Within PBEsol+DMFT, Ti2Cr2C3 in R-3m, no. 166 is found to have an electronic specific-heat coefficient γ of 15.029 mJ/(mol K²).
Rh2CrGa in I4/mmm was studied in r2SCAN, where its E above hull equals 0.0 meV atom⁻¹, its cohesive energy equals 4.80 eV/atom, its D(EF) equals 0.42 per eV per atom, its unrenormalized Sommerfeld coefficient γ0 equals 3.96 mJ/(mol K²) and its theoretical density equals 10.02 g/cc.